formula	space group	theory	result
NaGe2N3	Cmc21	HSE06	theoretical least direct gap 4.17 eV; density 4.79 g/cm³; energy above competing phases -143 meV/atom
K2CuP(100) surface	Cmcm	r²SCAN+rVV10	surface energy 0.38 J/m²